NiS2 (nickel disulphide) [Pnnm], (100)-oriented surface, 13.6 Å thick / SOGGA / N(E) within ~0.2 eV of EF 0.762 states/eV per atom